{"compound": "Fe3Ga2", "space_group": "R-3m", "system": "(11-20) surface, 4.0 Å film", "method": "r²SCAN", "work function [eV]": 4.48}
{"compound": "(110) La₂Ni surface", "space_group": "#12", "system": "3.5 Å thick", "method": "GGA-PBEsol", "work function [eV]": 2.59}
{"compound": "Al₂Y", "space_group": "#227", "method": "phonons alone in PBEsol, at 300 K", "mean free path of electrons at 300 K [nm]": 6.2}
{"compound": "Ni₀.₇₅Cu₀.₂₅O", "space_group": "#225", "system": "randomly mixed alloy", "method": "HSE", "computed band gap [eV]": 2.67}